formula	symmetry	functional	N(EF) [per eV per atom]
ScZrNiPt	F-43m	r²SCAN	0.77
NbFe4Co	F-43m	r²SCAN	1.05
ZrVRu2	Fm-3m	r²SCAN	0.55
RhPt3	Pm-3m	r²SCAN	1.39
Sr2MgAu7	P-4m2	r²SCAN	0.45
La3YIn2	Pmc2_1	r²SCAN	0.91
Zr6CoZn2	P-62m	r²SCAN	1.09
Ra2ScIrO6	Fm-3m	r²SCAN	0.28
Hf3Fe8Ga	R3m	r²SCAN	0.52
CuRhO3	Cmmm	r²SCAN+U	0.50
CaNiIn2	Cmcm	r²SCAN	0.46
Ca5AuZn4	P4/mmm	r²SCAN	0.63